r²SCAN run on amorphous Zr68Al16Si16 oxide (remark: a learned potential made the glass) finished: total dielectric constant (electronic + ionic) = 18.707
r²SCAN run on amorphous Si57C31N12 at 2.736 g/cm³ (remark: a learned potential made the glass) finished: total dielectric constant (electronic + ionic) = 13.017
r²SCAN run on amorphous Al0.35Si0.28B0.19Zr0.18O0.78N0.64 (remark: a learned potential made the glass) finished: total dielectric constant (electronic + ionic) = 10.438
r²SCAN run on amorphous (Ta2O5)0.351(SiO2)0.373(La2O3)0.142(HfO2)0.134 (remark: a learned potential made the glass) finished: total dielectric constant (electronic + ionic) = 13.766
r²SCAN run on amorphous Y2O3–Al2O3–SiO2 (70.4 mol% Y2O3, 14.8 mol% Al2O3, 14.8 mol% SiO2) (remark: a learned potential made the glass) finished: total dielectric constant (electronic + ionic) = 15.322
r²SCAN run on amorphous Si0.54Ca0.46O1.32N0.15 (remark: a learned potential made the glass) finished: total dielectric constant (electronic + ionic) = 9.007
r²SCAN run on glassy AlHfOxNy (Al:Hf = 57:43, O:N = 95:5) (remark: a learned potential made the glass) finished: total dielectric constant (electronic + ionic) = 13.793
r²SCAN run on amorphous (In2O3)0.472(Ga2O3)0.154(WO3)0.195(ZnO)0.179 (remark: a learned potential made the glass) finished: total dielectric constant (electronic + ionic) = 16.010
r²SCAN run on amorphous (HfO2)0.75(Al2O3)0.219(Ta2O5)0.031 (remark: a learned potential made the glass) finished: total dielectric constant (electronic + ionic) = 17.072
r²SCAN run on amorphous (Al2O3)0.73(Nb2O5)0.27 (remark: a learned potential made the glass) finished: total dielectric constant (electronic + ionic) = 12.274
r²SCAN run on amorphous (SiO2)0.555(ZnO)0.398(B2O3)0.047 (remark: a learned potential made the glass) finished: total dielectric constant (electronic + ionic) = 6.218
r²SCAN run on amorphous In2O3–WO3–Ga2O3 (73.2 mol% In2O3, 21.4 mol% WO3, 5.4 mol% Ga2O3) (remark: a learned potential made the glass) finished: total dielectric constant (electronic + ionic) = 16.798